Simulation summary

r2SCAN+U gives MnSnO3 (space group Pnma) a m_h* along b of 2.7 m_0, an effective mass of holes in the c direction of 3.5 m_0 and a hole effective mass along the a axis of 6.7 m_0.

r2SCAN gives BiAlO3 (space group R3m) a hole effective mass m_h* in the (001) plane of 1.4 m_0 and an effective mass of holes in the c direction of 2.4 m_0.

r2SCAN+rVV10 gives PdN2F3 (space group C2/m) a m_h* along b of 0.27 m_0.

r2SCAN+rVV10 predicts that C15H11Cl2NO4 (space group P-1) has an effective hole mass along a direction 9 degrees from the crystallographic b axis of 12 m_0.

r2SCAN+rVV10 predicts that K3HoBi2Se6 (space group C2/m) has a m_h* along b of 0.55 m_0 and a hole effective mass along the a axis of 0.59 m_0.

r2SCAN+rVV10 predicts that C9H8N4 (space group P21) has a m_h* along b of 1.6 m_0.

r2SCAN predicts that GeRuTe (space group P21/c) has an effective mass of holes at 13° to the ab-plane normal of 0.40 m_0, a m_h* along b of 0.42 m_0 and a hole effective mass at 13° from the a axis of 0.51 m_0.

r2SCAN predicts that Y2Se2S (space group Cmcm) has an effective mass of holes in the c direction of 0.32 m_0, a m_h* along b of 1.1 m_0 and a hole effective mass along the a axis of 1.1 m_0.

r2SCAN+rVV10 gives Np(PO4)F2 (space group Pmmn) a hole effective mass along the a axis of 2.2 m_0, a m_h* along b of 6.9 m_0 and an effective mass of holes in the c direction of 21 m_0.

r2SCAN+U+rVV10 predicts that VCl3 (vanadium(III) chloride) (space group P-1) has a m*_h (5° off [1−10]) of 4.2 m_0 and an effective mass of holes at 19° to the ab-plane normal of 9.8 m_0.

r2SCAN+U gives FeGa2SnO6 (space group P1) an effective hole mass along a direction 23 degrees from the crystallographic b axis of 15 m_0 and a hole effective mass at 9° from the a axis of 30 m_0.

r2SCAN+rVV10 gives Li2Ge3Br8 (space group C2/m) a m* of holes at 8° from the normal to (100) of 0.76 m_0, a hole band mass in a direction inclined at 8° to [001] of 1.5 m_0 and a m_h* along b of 2.5 m_0.